{"formula": "silver nitrate (AgNO3)", "sg": "P-421m, tetragonal", "xc": "r2SCAN+rVV10", "mass density [g/cm³]": 4.93, "cohesive energy per atom [eV/atom]": 3.61, "measured": "AgNO3 (Pbca): density 4.35 g/cm³ (298 K)"}
{"formula": "PdTe2", "sg": "P-3m1", "case": "at 2 GPa", "xc": "GGA-PBEsol", "cell length a [Å]": 4.015, "c-axis lattice parameter [Å]": 4.997, "mass density [g/cm³]": 8.607, "mean nearest-neighbour distance [Å]": 2.685, "shortest center-to-vertex distance in the Pd coordination polyhedron [Å]": 2.685, "maximum first-shell Pd–neighbour separation r_max [Å]": 2.685, "measured": "PdTe2 (CdI2 type, P-3m1) at ambient pressure: density 8.29 g/cm³ (polycrystal); PdTe2 (merenskyite, P-3m1) at ambient pressure: a = 4.037, c = 5.132 Å"}
{"formula": "Nb2MnSi2", "sg": "P4/mbm, tetragonal", "xc": "r²SCAN", "calculated band gap E_g [eV]": 0.00}
{"formula": "KP2N3F2", "sg": "Pnc2, orthorhombic", "case": "gap: HSE06, wavelength: 589, thickness: 500", "xc": "an independent-particle absorption spectrum (r2SCAN, shifted to HSE06's gap)", "calculated offset of the absorption edge above E_g [eV]": 0.06, "refractive index n (λ = 589 nm)": 1.71, "birefringence at a wavelength of 589 nm": 0.156}
{"formula": "IrBe3", "sg": "I4/mmm, tetragonal", "xc": "r²SCAN", "mass density [g/cm³]": 9.47, "cohesive energy per atom [eV/atom]": 5.10, "N(E_F) [per eV per atom]": 0.24}
{"formula": "IrOF4", "sg": "I4/m", "xc": "r2SCAN+rVV10", "volume [Å³/atom]": 12.3}
{"formula": "sodium gallium hydride (NaGaH4)", "sg": "P31c, trigonal", "xc": "r2SCAN+rVV10", "mass density [g/cm³]": 2.04, "energy relative to competing phases [meV atom⁻¹]": 53, "cohesive energy per atom [eV/atom]": 2.36}
{"formula": "MoNiB2", "sg": "Pnma", "xc": "r²SCAN", "mass density [g/cm³]": 8.02, "energy relative to competing phases [meV atom⁻¹]": -4, "N(E_F) [per eV per atom]": 0.28}
{"formula": "Th(UO2)6(SO4)8", "sg": "Fm-3, cubic", "xc": "r2SCAN, of the electrons alone, at long wavelengths", "index of refraction": 1.521, "Δn": 0.000}
{"formula": "PtO2", "sg": "P63mc", "case": "sheet, 5 layers", "xc": "PBE+D3(BJ)", "energy of cleavage [J m⁻²]": 0.48}
{"formula": "La2TeI2", "sg": "P-3m1", "xc": "GGA-PBE", "mass density [g/cm³]": 5.15, "energy relative to competing phases [meV atom⁻¹]": -29, "cohesive energy per atom [eV/atom]": 4.23, "N(E_F) [per eV per atom]": 0.57}
{"formula": "Ba2SbTe2F3", "sg": "Aem2, orthorhombic", "xc": "rev-vdW-DF2", "mass density [g/cm³]": 5.49, "energy relative to competing phases [meV atom⁻¹]": 27}
{"formula": "Bi2S3", "sg": "R-3m", "case": "sheet, 2 layers", "xc": "rev-vdW-DF2", "energy of cleavage [J m⁻²]": 0.30}
{"formula": "V2FePt3", "sg": "C2/m, monoclinic", "xc": "r²SCAN", "magnetic moment [μB per atom]": 0.00}
{"formula": "In5As3S3", "sg": "Pmm2", "xc": "r2SCAN with spin-orbit coupling", "single-axis share of the spin texture at the conduction band minimum in r²SCAN [%]": 99, "r2SCAN spin splitting at the conduction band minimum [meV]": 0.000, "fraction of the valence-band-edge spin texture along a single axis (r2SCAN) [%]": 100, "VBM spin splitting (r2SCAN) [meV]": 0.000, "Rashba parameter at the conduction band minimum (r2SCAN) [eV Å]": 0.09}
{"formula": "Hf3Cl10", "sg": "P-1, triclinic", "xc": "r2SCAN+rVV10", "wavenumber of the softest optical phonon [1/cm]": 50, "ω_max(Γ) with LO–TO splitting [1/cm]": 371}
{"formula": "NaCeSe2", "sg": "R-3m, rhombohedral", "xc": "r²SCAN", "volume [Å³/atom]": 27.9}
{"formula": "PdAs2", "sg": "Pa-3", "xc": "r²SCAN", "spectrally averaged (700–1350 nm) volume-normalised absorption of a small nanosphere in water [μm² per μm³]": 2.9, "spectrally averaged (400–700 nm) volume-normalised absorption of a small nanosphere in water [μm² per μm³]": 8.6}
{"formula": "NaSnN", "sg": "P63mc, hexagonal", "xc": "r2SCAN+rVV10", "mass density [g/cm³]": 5.01, "energy relative to competing phases [meV atom⁻¹]": -24, "cohesive energy per atom [eV/atom]": 3.36}
{"formula": "NaGdSiS4", "sg": "Pnma, orthorhombic", "xc": "HSE", "largest site-resolved magnetic moment [μ_B]": 6.98, "μ_0M_s [T]": 0.48, "energy gain of the FM state over the most stable alternative spin configuration [meV per magnetic atom]": 0.0}
{"formula": "HfTc2Sb", "sg": "Fm-3m, cubic", "xc": "PBEsol with the coupling to phonons", "Sommerfeld coefficient [mJ/(mol K²)]": 6.83}
{"formula": "YCuSi", "sg": "P63/mmc, hexagonal", "xc": "r²SCAN", "ΔE_f [eV/atom]": -0.74}
{"formula": "chalcopyrite copper gallium diselenide", "xc": "GGA-PBEsol", "mass density [g/cm³]": 5.63, "measured": "density 5.57 g/cm³ (chalcopyrite, X-ray density, X-ray diffraction)"}
{"formula": "MoSTe", "case": "nanosheet, uniaxially strained by +2% along a shortest lattice vector", "xc": "GGA-PBEsol", "harmonic mean of the directional hole effective masses [m0]": 3.425, "E_strained − E_unstrained [meV atom⁻¹]": 4.021, "uniaxial stress (tension positive) [N/m]": 1.957}